La3In5O12 (space group Ia-3d) was studied in r2SCAN meta-GGA, where its 1D u<sub>rms</sub>(La) at 298 K equals 0.073 Å, its 1D u<sub>rms</sub>(In) at 298 K equals 0.073 Å and its 1D u<sub>rms</sub>(O) at 298 K equals 0.086 Å.
NiTiF6 (space group R-3) was studied in r²SCAN+U, where its 1D u<sub>rms</sub>(Ni) at 298 K equals 0.081 Å, its 1D u<sub>rms</sub>(Ti) at 298 K equals 0.076 Å and its 1D u<sub>rms</sub>(F) at 298 K equals 0.112 Å.